Simulation summary

According to HSEsol, SrCuGa (No. 194) has a cell volume V of 141.9 Å³, a number of atoms in the cell of 6 and a volume per atom of 23.65 Å³.

According to PET-OMat-S (machine-learned potential), Y2ScZn6Al6 (No. 69) has a volume of the unit cell (Z = 4) of 1093 Å³.

At the PET-MAD-S 1.6 (machine-learned potential) level, In4Al2Sb3As3 (No. 115) shows a unit cell volume (Z = 1) of 355.9 Å³.

According to r2SCAN meta-GGA, Mn3SiC (No. 166) has a conventional cell volume (hexagonal axes, Z = 3) of 181.8 Å³.

According to DFT (PBEsol), Nb4Cu3 (No. 191) has a unit cell volume of 104.1 Å³ and a number of formula units Z of 1.

According to r2SCAN meta-GGA, NaB3O5 (No. 4) has a conventional cell volume (18 atoms) of 173.0 Å³.

At the r2SCAN meta-GGA level, Ti5C2S (P63mc) shows a volume of the unit cell of 215.8 Å³ and a number of formula units Z of 2.

According to r2SCAN+rVV10, ZnZr8N4 (No. 87) has a unit cell volume of 418.1 Å³, a number of atoms in the cell of 26 and a volume per atom of 16.08 Å³.

According to PET-OMat-S (machine-learned potential), CdZnSSe (No. 156) has a volume of the conventional unit cell (4 atoms) of 99.42 Å³ and a volume per atom of 24.85 Å³.

At the r2SCAN meta-GGA level, Sn2Ge4SiC (No. 42) shows a unit cell volume (Z = 4) of 701.0 Å³.

According to DFT (PBE), TaVCSi (R3m) has a volume of the conventional unit cell (hexagonal axes) of 156.0 Å³ and a number of formula units Z of 3.

At the MACE-MPA-0 (machine-learned potential) level, FeSb (P63/mmc) (remark: not the ground state) shows a cell volume V of 70.74 Å³ and a number of atoms in the cell of 4.

At the r2SCAN+rVV10 level, Fe(OH)F (R3m) shows a volume of the conventional unit cell (hexagonal axes, Z = 3) of 124.8 Å³ and a volume per atom of 10.40 Å³.

According to SevenNet-0 (machine-learned potential), Nb2CO (No. 187) has a cell volume (Z = 1) of 45.78 Å³ and a volume per atom of 11.44 Å³.

At the DFT (PBEsol) level, HMnOI (No. 26) shows a volume of the unit cell of 127.5 Å³ and a number of formula units Z of 2.

According to r2SCAN+rVV10, TiNi (No. 166) has a volume of the conventional unit cell (hexagonal axes, 6 atoms) of 81.94 Å³.

At the DFT (PBEsol) level, Ti3Nb3C4Si2 (No. 156) shows a unit cell volume (Z = 1) of 147.0 Å³.

According to r2SCAN meta-GGA, CsCuZrS3 (No. 63) has a cell volume V (Z = 4) of 581.5 Å³.

According to HSE06+D3, Cu4TiS4 (No. 121) has a unit cell volume of 301.0 Å³ and a number of formula units Z of 2.

According to r2SCAN meta-GGA, Rh2PtAl3 (No. 123) has a cell volume V (6 atoms) of 81.71 Å³.

At the r2SCAN meta-GGA level, La5Au3 (No. 12) shows a volume of the unit cell (32 atoms) of 964.5 Å³.

At the r2SCAN+rVV10 level, SrSnO3 (R-3) shows a unit-cell volume (hexagonal axes) of 437.1 Å³ and a number of atoms in the cell of 30.

According to SevenNet-l3i5 (machine-learned potential), Cs2Zn3N2Se (No. 191) has a cell volume V of 223.1 Å³ and a number of atoms in the cell of 8.

According to DFT (PBE), BaCuCoAs2 (No. 119) has a unit cell volume (10 atoms) of 208.1 Å³ and a volume per atom of 20.81 Å³.